Calculated properties

the hexagonal cadmium sulfide (11-20)/tetragonal manganese(II) fluoride (110) heterojunction was studied in r2SCAN+rVV10 with HSE06 band edges, where its valence band lineup (CdS measured from MnF2) equals 0.569 eV and its conduction band lineup (CdS measured from MnF2) equals -2.06 eV. Within r2SCAN+rVV10 with HSE06 band edges, the tetragonal AlInAs2(001) [zincblende (100)]/defect chalcopyrite zinc indium selenide (100) heterojunction is found to have a valence band lineup (AlInAs2 measured from ZnIn2Se4) of 1.42 eV and a conduction band lineup (AlInAs2 measured from ZnIn2Se4) of 1.01 eV. the titanium dioxide (101) (I41/amd)/orthorhombic sodium tetrafluoroaluminate (010) heterojunction was studied in r2SCAN+rVV10 with HSE06 band edges, where its valence band lineup (TiO2 measured from NaAlF4) equals 1.36 eV and its conduction band lineup (TiO2 measured from NaAlF4) equals -4.34 eV. Within r2SCAN+rVV10 with HSE06 band edges, P63/mmc CaIn2P2(0001) on Pnma YF3(101) is found to have a valence band lineup (CaIn2P2 measured from YF3) of 6.95 eV and a conduction band lineup (CaIn2P2 measured from YF3) of -2.22 eV. the cubic cadmium telluride (110)/rhombohedral RbHoSe2(10-14) heterojunction was studied in r2SCAN+rVV10 with HSE06 band edges (remark: 4f levels left out), where its valence band lineup (CdTe measured from RbHoSe2) equals 0.222 eV and its conduction band lineup (CdTe measured from RbHoSe2) equals -1.05 eV. the cubic potassium chloride (100)/tetragonal Cs2HgO2(001) heterojunction, coincidence cell 2 was studied in r2SCAN+rVV10 with HSE06 band edges, where its valence band lineup (KCl measured from Cs2HgO2) equals -2.96 eV and its conduction band lineup (KCl measured from Cs2HgO2) equals 0.229 eV. the cubic barium zirconate (100)/tetragonal thorium oxyselenide (001) heterojunction was studied in r2SCAN+rVV10 with HSE06 band edges, where its valence band lineup (BaZrO3 measured from ThOSe) equals 0.302 eV and its conduction band lineup (BaZrO3 measured from ThOSe) equals 3.67 eV. the t-HfO2(101)/monoclinic gallium(III) sulfide (010) heterojunction was studied in r2SCAN+rVV10 with HSE06 band edges, where its valence band lineup (HfO2 measured from Ga2S3) equals -2.38 eV and its conduction band lineup (HfO2 measured from Ga2S3) equals 0.94 eV. the B3 beryllium telluride (110)/tetragonal AlInAs2(100) [zincblende (110)] heterojunction, coincidence cell 3 was studied in hybrid DFT (HSE06) (remark: this method missed its lab check), where its valence band lineup (BeTe measured from AlInAs2) equals -0.24 eV and its conduction band lineup (BeTe measured from AlInAs2) equals 0.72 eV. Within r2SCAN+rVV10 with HSE06 band edges, Immm RbO(011) on R-3c Al2O3(0001) is found to have a valence band lineup (RbO measured from Al2O3) of 2.39 eV and a conduction band lineup (RbO measured from Al2O3) of -2.30 eV. the hexagonal SrCuAs(10-10)/cubic SiGe(110) heterojunction was studied in r2SCAN+rVV10 with HSE06 band edges, where its valence band lineup (SrCuAs measured from SiGe) equals 0.46 eV and its conduction band lineup (SrCuAs measured from SiGe) equals -0.03 eV. P-3m1 SnSe2(0001) on P-3m1 HfSe2(0001) was studied in r2SCAN+rVV10 with HSE06 band edges, where its valence band lineup (SnSe2 measured from HfSe2) equals -0.52 eV and its conduction band lineup (SnSe2 measured from HfSe2) equals -0.25 eV. Within r2SCAN+rVV10 with HSE06 band edges, the rock-salt nickel oxide (100)/cubic magnesium sulfide (100) heterojunction is found to have a valence band lineup (NiO measured from MgS) of -0.10 eV and a conduction band lineup (NiO measured from MgS) of 0.70 eV. the monoclinic strontium dialuminate (100)/tetragonal copper cadmium germanium selenide (001) heterojunction was studied in r2SCAN+rVV10 with HSE06 band edges, where its valence band lineup (SrAl4O7 measured from Cu2CdGeSe4) equals -1.63 eV and its conduction band lineup (SrAl4O7 measured from Cu2CdGeSe4) equals 3.14 eV. Within r2SCAN+rVV10 with dielectric-dependent hybrid r2SCAN band edges, the cubic gallium antimonide (110)/tetragonal CdZnTe2(112) [zincblende (110)] heterojunction (remark: not checked against measurements) is found to have a valence band lineup (GaSb measured from CdZnTe2) of 0.82 eV and a conduction band lineup (GaSb measured from CdZnTe2) of -0.41 eV. the cubic lanthanum hafnate (110)/cubic calcium fluoride (110) heterojunction was studied in r2SCAN+rVV10 with HSE06 band edges, where its valence band lineup (La2Hf2O7 measured from CaF2) equals 2.35 eV and its conduction band lineup (La2Hf2O7 measured from CaF2) equals -1.24 eV. the cubic rubidium auride (110)/tetragonal copper gallium diselenide (110) heterojunction was studied in r2SCAN+rVV10 with HSE06 band edges, where its valence band lineup (RbAu measured from CuGaSe2) equals 0.434 eV and its conduction band lineup (RbAu measured from CuGaSe2) equals -0.749 eV. Within r2SCAN+rVV10 with HSE06 band edges, Pnma SrIn2O4(100) on P-3m1 Pd3P2S8(0001) is found to have a valence band lineup (SrIn2O4 measured from Pd3P2S8) of -0.14 eV and a conduction band lineup (SrIn2O4 measured from Pd3P2S8) of 0.82 eV. Within r2SCAN+rVV10 with HSE06 band edges, the tetragonal silver gallium selenide (110)/chalcopyrite magnesium germanium arsenide (110) heterojunction (remark: not checked against measurements) is found to have a valence band lineup (AgGaSe2 measured from MgGeAs2) of -0.37 eV and a conduction band lineup (AgGaSe2 measured from MgGeAs2) of -0.49 eV. Within r2SCAN+rVV10 with HSE06 band edges, Fm-3m Li2S(111) on Fd-3m Si(111), fit 2 is found to have a valence band lineup (Li2S measured from Si) of -1.64 eV and a conduction band lineup (Li2S measured from Si) of 1.57 eV. the rhombohedral molybdenum disulfide (0001)/spinel silver molybdate (111) heterojunction was studied in r2SCAN+rVV10 with HSE06 band edges, where its valence band lineup (MoS2 measured from Ag2MoO4) equals -0.08 eV and its conduction band lineup (MoS2 measured from Ag2MoO4) equals -2.16 eV. Within r2SCAN+rVV10 with HSE06 band edges, the orthorhombic CaNb2O4(010)/anosovite-type tantalum(V) nitride (001) heterojunction is found to have a valence band lineup (CaNb2O4 measured from Ta3N5) of 1.80 eV and a conduction band lineup (CaNb2O4 measured from Ta3N5) of 1.65 eV. the cubic yttrium oxide (110)/rhombohedral lanthanum aluminate (11-20) heterojunction was studied in r2SCAN+rVV10 with HSE06 band edges, where its valence band lineup (Y2O3 measured from LaAlO3) equals 0.24 eV and its conduction band lineup (Y2O3 measured from LaAlO3) equals 0.67 eV. the cubic cadmium telluride (110)/zircon-type hafnium silicate (101) heterojunction was studied in r2SCAN+rVV10 with HSE06 band edges, where its valence band lineup (CdTe measured from HfSiO4) equals 2.23 eV and its conduction band lineup (CdTe measured from HfSiO4) equals -3.77 eV.